orthorhombic CuLaBaSe3 (Cmcm) by PBEsol0 → unit cell volume 649.8 Å³, number of atoms in the cell 24, volume per atom 27.08 Å³
tetragonal PtTi2Si2 (P4/mbm) by BLYP → unit cell volume (10 atoms) 155.7 Å³
monoclinic Sn3Ag7 (C2/m) by DFT (PBEsol) → unit cell volume 374.9 Å³, number of formula units Z 2
monoclinic InHg2AgSe4 (Cm) by PET-OMat-S (machine-learned potential) → unit cell volume (Z = 2) 478.8 Å³